Simulation summary

GaNi$_{6}$Te$_{2}$ [I$\bar{4}$m2]
functional: r2SCAN
volume of the unit cell (18 atoms): 272.2 Å³
volume per atom: 15.12 Å³

TaNSe [P4/nmm]
functional: PBEsol
volume of the unit cell (6 atoms): 81.91 Å³
volume per atom: 13.65 Å³

La$_{3}$Ba$_{2}$Sb$_{3}$As [P6$_{3}$/mcm]
functional: r2SCAN
volume of the unit cell (Z = 2): 623.7 Å³

C$_{28}$H$_{22}$Cl$_{4}$N$_{2}$Pt [P$\bar{1}$]
functional: r2SCAN+rVV10
volume of the unit cell (57 atoms): 671.5 Å³
volume per atom: 11.78 Å³

ZrI4 [C2/c]
functional: r2SCAN+rVV10
volume of the unit cell (40 atoms): 1629 Å³
volume per atom: 40.72 Å³

YPS [P4/nmm]
functional: SG4
volume of the unit cell: 110.8 Å³
number of formula units Z: 2
volume per atom: 18.47 Å³

SnHgCu$_{2}$Te$_{3}$S [Cm]
functional: r2SCAN+rVV10
volume of the unit cell (16 atoms): 437.8 Å³
volume per atom: 27.36 Å³

CuSr$_{2}$LiAs$_{2}$ [P$\bar{6}$m2]
functional: r2SCAN+rVV10
volume of the unit cell (Z = 1): 135.4 Å³